At the linear response in r2SCAN level, SmZn2 (Imma) shows a λe-ph of 0.70.

According to linear response in r2SCAN, NbPd7 (C2/m) (spin-orbit: if heavy) has a λe-ph of 0.29.

According to linear response in r2SCAN, face-centered cubic Al has a λe-ph of 0.38. When it is measured, the electron–phonon coupling constant is 0.39 (by McMillan's formula, from superconducting Tc).

At the linear response in r2SCAN level, Be4ZnSiC4 (P-4m2) shows a λe-ph of 0.75.

According to linear response in r2SCAN, Sc2MoTc3 (P63/mmc) has a λe-ph of 0.71.